K2TaH7 (C2/c) was studied in r2SCAN, where its potassium electric field gradient (V<sub>zz</sub>) equals 1.42 ×10²¹ V/m², its η of the EFG at K equals 0.20, its modulus of the potassium nuclear quadrupole coupling e²Qq/h equals 2.07 MHz, its K NQR frequency ν<sub>NQR</sub> (highest line) equals 1.04 MHz, its tantalum electric field gradient (V<sub>zz</sub>) equals 33.7 ×10²¹ V/m² and its η of the EFG at Ta equals 0.27.
LiCu<sub>2</sub>BP<sub>2</sub>O<sub>8</sub>(OH)<sub>2</sub> (C2/c) was studied in r2SCAN+U, where its lithium electric field gradient (V<sub>zz</sub>) equals 0.11 ×10²¹ V/m², its η of the EFG at Li equals 0.82, its modulus of the lithium nuclear quadrupole coupling e²Qq/h equals 0.106 MHz, its Li NQR frequency ν<sub>NQR</sub> (highest line) equals 0.059 MHz, its copper electric field gradient (V<sub>zz</sub>) equals -18.5 ×10²¹ V/m² and its η of the EFG at Cu equals 0.30.
Within r2SCAN, Hf<sub>2</sub>TiIn (P4/mmm) is found to have a hafnium electric field gradient (V<sub>zz</sub>) of -12.9 ×10²¹ V/m², a η of the EFG at Hf of 0.45, a modulus of the hafnium nuclear quadrupole coupling e²Qq/h of 1053 MHz, a Hf NQR frequency ν<sub>NQR</sub> (highest line) of 221 MHz, a titanium electric field gradient (V<sub>zz</sub>) of -3.38 ×10²¹ V/m² and a η of the EFG at Ti of 0.16.
Ca<sub>2</sub>ScPt<sub>7</sub>Ge<sub>3</sub> (I-4m2) was studied in r2SCAN, where its calcium electric field gradient (V<sub>zz</sub>) equals -0.90 ×10²¹ V/m², its η of the EFG at Ca equals 0.23, its modulus of the calcium nuclear quadrupole coupling e²Qq/h equals 0.885 MHz, its Ca NQR frequency ν<sub>NQR</sub> (highest line) equals 0.189 MHz, its scandium electric field gradient (V<sub>zz</sub>) equals -0.30 ×10²¹ V/m² and its η of the EFG at Sc equals 0.00.
Within r2SCAN, La2GaSi2 (C2/m) is found to have a gallium electric field gradient (V<sub>zz</sub>) of -3.68 ×10²¹ V/m², a η of the EFG at Ga of 0.67, a modulus of the gallium nuclear quadrupole coupling e²Qq/h of 15.2 MHz and a Ga NQR frequency ν<sub>NQR</sub> (highest line) of 8.15 MHz.
Rb<sub>3</sub>Cr<sub>2</sub>Br<sub>9</sub> (P6<sub>3</sub>/mmc) was studied in r2SCAN+U+rVV10, where its chromium electric field gradient (V<sub>zz</sub>) equals -0.115 ×10²¹ V/m², its η of the EFG at Cr equals 0.19, its modulus of the chromium nuclear quadrupole coupling e²Qq/h equals 0.418 MHz and its Cr NQR frequency ν<sub>NQR</sub> (highest line) equals 0.210 MHz.
Zr6Ir7Ga16 (Fm-3m) was studied in r2SCAN, where its zirconium electric field gradient (V<sub>zz</sub>) equals 7.86 ×10²¹ V/m², its η of the EFG at Zr equals 0.00, its modulus of the zirconium nuclear quadrupole coupling e²Qq/h equals 33.4 MHz and its Zr NQR frequency ν<sub>NQR</sub> (highest line) equals 10.0 MHz.
SrMgIn<sub>2</sub>Al (I-4m2) was studied in r2SCAN, where its aluminum electric field gradient (V<sub>zz</sub>) equals -0.63 ×10²¹ V/m², its η of the EFG at Al equals 0.00, its modulus of the aluminum nuclear quadrupole coupling e²Qq/h equals 2.22 MHz and its Al NQR frequency ν<sub>NQR</sub> (highest line) equals 0.666 MHz.